First-principles data

LaOSe (space group Cmce)
functional: r2SCAN
highest polar longitudinal frequency: 487 cm-1

NaHoGeO4 (space group Pnma)
functional: r2SCAN
highest polar longitudinal frequency: 859 cm-1

CoGeTa (space group F-43m)
functional: r2SCAN
highest polar longitudinal frequency: 346 cm-1

GaO4Ta (space group Cmmm)
functional: r2SCAN
highest polar longitudinal frequency: 802 cm-1

Cu3NbS2Te2 (space group Cmm2)
functional: r2SCAN
highest polar longitudinal frequency: 426 cm-1

Na2O4SiZn (space group Pna21)
functional: r2SCAN
highest polar longitudinal frequency: 997 cm-1

NbO6Sr2V (space group I4/m)
functional: r2SCAN+U and HSE06
highest polar longitudinal frequency: 780 cm-1

BiFe2InO6 (space group R3)
functional: r2SCAN+U and HSE06
highest polar longitudinal frequency: 657 cm-1

Ca5O12SSi2 (space group Pnma)
functional: r2SCAN
highest polar longitudinal frequency: 1188 cm-1

HfSSe (space group P3m1)
functional: r2SCAN and r2SCAN+rVV10
highest polar longitudinal frequency: 316 cm-1

Cu2S4ZnZr (space group I-42m)
functional: r2SCAN
highest polar longitudinal frequency: 392 cm-1

hexagonal Dy2O3
functional: r2SCAN
highest polar longitudinal frequency: 631 cm-1